First-principles data

Within DFT-r2SCAN, Ni2Rh4Y3 (P-1) is found to have an Y 4d PDOS at EF (states/eV/Y atom) of 0.48, a Ni 3d PDOS at EF (states/eV/Ni atom) of 0.85 and a Rh 4d PDOS at EF (states/eV/Rh atom) of 0.63.